Simulation summary

r²SCANh run on In8SnSi7O28 (Cm) finished: conventional cell volume = 1075 Å³, number of atoms in the cell = 88
HISS run on Ca2YO3 (P-3m1) finished: conventional cell volume (Z = 1) = 81.62 Å³, volume per atom = 13.60 Å³
rVV10 run on YSnPBr (R3m, no. 160) finished: conventional cell volume (hexagonal axes) = 346.5 Å³, number of formula units Z = 3
DFT-PBEsol run on Nb₃ZnMg₂ (P4/mmm, no. 123) finished: conventional cell volume (6 atoms) = 105.1 Å³
DFT-r2SCAN run on Ca₂Pd₂Sn₃Pb (Cm, no. 8) finished: conventional cell volume (16 atoms) = 381.1 Å³, volume per atom = 23.82 Å³
DFT-HSE06 run on Na₂PdC₂ (P3̄m1, no. 164) finished: conventional cell volume = 91.35 Å³, number of atoms in the cell = 5
PET-OMAD-S (machine-learned potential) run on In2SnS (Pmn21) finished: conventional cell volume (Z = 2) = 241.5 Å³, volume per atom = 30.19 Å³
optB88-vdW+U run on Sr₂NbSnO₆ (P4/mmm, no. 123) finished: conventional cell volume (Z = 1) = 138.6 Å³, volume per atom = 13.86 Å³